Simulation summary

compound  space group  case  theory  remark  result
Zr2Fe  Pnma  -  DFT (r2SCAN)  -  Vzz at the Fe nucleus 0.84 ×10²¹ V/m²; Fe quadrupolar asymmetry parameter ηQ 0.13
Ca2CoN2Ni  Pmmm  -  DFT (r2SCAN)  -  net magnetic moment μ 0.00 μ_B/atom
CoHf2Zn  P4/mmm  -  DFT (r2SCAN)  -  rigidity modulus 61.4 GPa; elastic modulus 160 GPa; lateral contraction ratio ν 0.30; ρ 11.9 g/cc; incompressibility K 135 GPa; universal elastic anisotropy index 0.49
BCl2Zr2  R-3m  -  r2SCAN+rVV10  -  reflectance at 450 nm 19 %; reflectance at 550 nm 26 %; reflectance at 633 nm 37 %; reflectance at 650 nm 37 %
Al2O3  -  Pd(i) migration, corundum, neutral charge state  RPA+ on r2SCAN's orbitals  this method missed its lab check  E_mig (within the (0 0 1) plane) 1.71 eV
Mn3O13P3  P2_1/m  (100) surface plane, top layer O, then MnO2  DFT (r2SCAN)  -  surface relaxation Δz of the outer O atoms (relative to the slab center, outward positive) -0.02 Å
monolayer Mo0.75W0.25Se2 stacked on monolayer GeSe  -  -  r2SCAN+rVV10 with HSE06 band edges  -  barrier height for electrons going from GeSe to Mo0.75W0.25Se2 -0.557 eV
CsO4RbRu  P2_1/m  -  r2SCAN shifted to the HSE06 gap  -  589 nm index of refraction with vibration direction nearly normal to (001) 1.87; RI at 589 nm (vibration direction 5° from a) 1.92; RI (λ = 589 nm, close to the ac-plane normal) 1.94